Computed values

crystal, space group, functional, remark, highest phonon wavenumber at q = 0 (without LO–TO splitting) [1/cm]
Cd2ZnS2Te, P3m1, Stillinger-Weber (force field), without LO-TO splitting, 407
Pb6Mg4Se4TeS5, Pm, PET-MAD-S 1.6 (machine-learned potential), without LO-TO splitting, 311
half-Heusler ScAuSn, F-43m, DFT (r2SCAN), without LO-TO splitting, 207
ordered Sr0.5Ca0.5F2, #166, DFT (r2SCAN), without LO-TO splitting, 329